First-principles data

Compound & Space group & Theory & Result \\
\hline
Pb2As3O6Br & P2_1/m & r2SCAN & elastic constant C44 8.3 GPa; elastic constant C55 9.2 GPa; elastic constant C66 13.3 GPa; elastic constant C15 -4.4 GPa; elastic constant C25 -1.7 GPa; elastic constant C35 -4.7 GPa \\
potassium thallium chloride (K4TlCl5) & I4/m & r²SCAN+rVV10 & elastic constant C11 46.4 GPa; elastic constant C12 12.7 GPa; elastic constant C13 6.1 GPa; elastic constant C33 53.0 GPa; elastic constant C44 5.1 GPa; elastic constant C66 11.8 GPa \\
LaMn4Sn6 intermetallic & I-42m & r2SCAN & elastic constant C11 91.3 GPa; elastic constant C12 12.5 GPa; elastic constant C13 26.6 GPa; elastic constant C33 99.1 GPa; elastic constant C44 35.1 GPa; elastic constant C66 21.4 GPa \\
Ba2PtAuAl4 intermetallic & Amm2 & r2SCAN & elastic constant C11 104 GPa; elastic constant C12 43.0 GPa; elastic constant C13 34.4 GPa; elastic constant C22 138 GPa; elastic constant C23 29.3 GPa; elastic constant C33 80.3 GPa \\
Ba2Cu(BO3)2 & C2/m & r2SCAN & elastic constant C46 -5.8 GPa \\
lithium tantalum oxide (Li2TaO3) & C2/m & r2SCAN & elastic constant C46 -18.7 GPa \\
Ba2Sn3Bi4 intermetallic & P-1 & r²SCAN+rVV10 & elastic constant C45 0.0 GPa; elastic constant C46 0.0 GPa; elastic constant C56 0.9 GPa \\
Ta5Pt & C2/m & r2SCAN & elastic constant C46 4.2 GPa \\
La5Ir2Zn5 & C2/m & r2SCAN & elastic constant C11 70.3 GPa; elastic constant C12 54.4 GPa; elastic constant C13 44.8 GPa; elastic constant C22 67.1 GPa; elastic constant C23 45.2 GPa; elastic constant C33 80.8 GPa \\
Ca2PtZn2 intermetallic & C2/m & r2SCAN & elastic constant C44 23.7 GPa; elastic constant C55 18.4 GPa; elastic constant C66 22.1 GPa; elastic constant C15 -7.4 GPa; elastic constant C25 6.9 GPa; elastic constant C35 -5.3 GPa \\
Ti3O & Cmmm & r2SCAN & elastic constant C44 69.0 GPa; elastic constant C55 99.1 GPa; elastic constant C66 116 GPa \\
YMg3Rh intermetallic & P2_1/m & r2SCAN & elastic constant C44 9.5 GPa; elastic constant C55 14.5 GPa; elastic constant C66 33.4 GPa; elastic constant C15 -15.2 GPa; elastic constant C25 -2.6 GPa; elastic constant C35 15.6 GPa \\